First-principles data

tetragonal MgZrRuIn in P4mm by DFT (PBEsol) → unit cell volume (Z = 1) 75.00 Å³
cubic CuCoP in F-43m by SCAN+rVV10 → unit cell volume (12 atoms) 143.3 Å³, volume per atom 11.94 Å³
trigonal GaB$_3$N$_3$P in P3m1 by PET-OMAD-S (machine-learned potential) → unit cell volume (Z = 1) 68.95 Å³, volume per atom 8.619 Å³
monoclinic Fr$_6$H$_5$Br in C2/m by r²SCAN+rVV10 → unit cell volume (24 atoms) 869.3 Å³
tetragonal Pd$_4$Ni$_5$ in I4/mmm by DFT (PBEsol) → unit cell volume (18 atoms) 222.7 Å³
cubic HoPt$_3$ in Pm-3m by DFT (PBE) → unit cell volume (4 atoms) 69.32 Å³
CoPtNi6 in P-6m2 by PET-OMat-S (machine-learned potential) → unit cell volume (Z = 1) 92.19 Å³, volume per atom 11.52 Å³
monoclinic In$_5$As$_3$S$_3$ in Cm by r2SCAN meta-GGA → unit cell volume (22 atoms) 618.2 Å³, volume per atom 28.10 Å³
ScBC in P63/mmc by DFT-LDA → unit cell volume 50.99 Å³, number of atoms in the cell 6
B5N4Sb in Imm2 by r2SCAN meta-GGA → unit cell volume 162.1 Å³, number of atoms in the cell 20
Ba16O15Se in Im-3m by r²SCAN0 → unit cell volume (Z = 2) 1407 Å³
orthorhombic Cs$_2$Ag$_2$HfSe$_4$ in C222 by MACE-MPA-0 (machine-learned potential) → unit cell volume 599.4 Å³, number of formula units Z 2
orthorhombic In$_2$CuMnS$_4$ in Pmm2 by MACE-MPA-0 (machine-learned potential) → unit cell volume (Z = 1) 185.2 Å³, volume per atom 23.15 Å³
hexagonal Zr$_6$Ni$_{20}$P$_{13}$ in P-6 by r2SCAN meta-GGA → unit cell volume (Z = 1) 482.0 Å³, volume per atom 12.36 Å³
rhombohedral Nb$_2$Mo$_3$ in R-3m by HSE06 hybrid DFT → unit cell volume (hexagonal axes) 244.4 Å³, number of atoms in the cell 15, volume per atom 16.29 Å³
orthorhombic SnPb$_3$Se$_4$ in Cmmm by CHGNet 0.3.0 (machine-learned potential) → unit cell volume (16 atoms) 470.5 Å³, volume per atom 29.40 Å³